DFT results

Q: What does MACE-MPA-0+D3(BJ) (machine-learned potential) give for rhombohedral lithium tantalate (LiTaO₃) (space group #167)?
A: The unit cell volume (hexagonal axes, 30 atoms) is 321.7 Å³.

Task: estimate the optB88-vdW result for SnSSe (space group P2/m).
Answer: unit cell volume (Z = 2) 151.2 Å³ and volume per atom 25.19 Å³